Calculated properties

When holes in Cu2HgSiS4 in I-42m is calculated with r2SCAN + SOC (remark: The undoped crystal's own electrons and holes change the coefficient by 10 μV/K or more up to 10¹⁸ per cm³ at 600 K and up to 10¹⁹ at 900 K, and the second set's often at heavier doping and lower temperature too. Those values, of which some even have their sign reversed, hang on the gap, and on giving electrons and holes the same relaxation time. r2SCAN usually makes a gap too narrow. HSE06 gives these bands a gap of 1.56 eV), the Seebeck coefficient at room temperature and a carrier concentration of 1e+18 cm⁻³ is 626 μV/K, the Seebeck coefficient at room temperature and a carrier concentration of 1e+19 cm⁻³ is 431 μV/K, the Seebeck coefficient at room temperature and a carrier concentration of 1e+20 cm⁻³ is 253 μV/K and the Seebeck coefficient at room temperature and a carrier concentration of 1e+21 cm⁻³ is 111 μV/K.